{"compound": "cubic Ti3Sb", "space_group": "Pm-3m, #221", "method": "r2SCAN", "ΔHf [eV/atom]": -0.40}
{"compound": "TiFe3Ga2", "space_group": "P4/mmm", "method": "r2SCAN", "remark": "doubtful: it relaxed to a cell whose proportions differ from the given one's by over 8%", "average volume per atom [A^3/atom]": 13.2}
{"compound": "L12 TiPt3", "space_group": "Pm-3m", "system": "In substituting for Pt, 16.7% In", "method": "PBEsol", "remark": "doubtful: the average over energy may be far from the value at the Fermi level itself, and can even change the other way", "electronic density of states near the Fermi level (within about 0.4 eV) [states/eV per atom]": 1.005}
{"compound": "AuLiF6", "space_group": "R-3", "method": "HSE06+BSE", "Eb (lowest direct exciton) [eV]": 3.752, "E_opt (first bright exciton) [eV]": 3.160}
{"compound": "monoclinic Cu3InTiSe4", "space_group": "P2_1/m, #11", "method": "r2SCAN", "average volume per atom [A^3/atom]": 23.0}
{"compound": "CeHg3Se2F6", "space_group": "C2/m", "method": "r2SCAN+rVV10", "Ce 5d PDOS per atom integrated over occupied states": 1.2, "DOS-weighted average of E − E_VBM over occupied Ce 5d states [eV]": -3.91, "Ce 4f PDOS per atom integrated over occupied states": 0.8, "DOS-weighted average of E − E_VBM over occupied Ce 4f states [eV]": -2.50, "Hg 5d PDOS per atom integrated over occupied states": 9.9, "DOS-weighted average of E − E_VBM over occupied Hg 5d states [eV]": -5.49}
{"compound": "monoclinic Ga3AlN3Sb", "space_group": "Cm, #8", "method": "PBEsol", "lowest q = 0 optical phonon frequency ν_opt (minus sign if imaginary) [cm^-1]": 108.2}
{"compound": "tetragonal Zr2Au2In", "space_group": "P4/mbm, #127", "method": "r2SCAN", "maximum ρλ over the transport axes [×10⁻¹⁶ Ω m²]": 28.9}